DFT results

1. intermetallic BaRh₂Zn₃ (P6/mmm), spin-orbit: if heavy: r2SCAN with the coupling to phonons Sommerfeld constant from r2SCAN with any spin-orbit coupling correction included 4.03 mJ/(mol K²)
2. AgO (silver oxide) (P4₂/mmc), spin-orbit: if heavy: r2SCAN with the coupling to phonons Sommerfeld constant from r2SCAN with any spin-orbit coupling correction included 4.20 mJ/(mol K²)